Calculated properties

## hexagonal Tm2In (P6_3/mmc, no. 194)
DFT (r2SCAN) results
elastic modulus c11: 106 GPa
elastic modulus c12: 62.4 GPa
elastic modulus c13: 26.3 GPa
elastic modulus c33: 115 GPa
elastic modulus c44: 39.7 GPa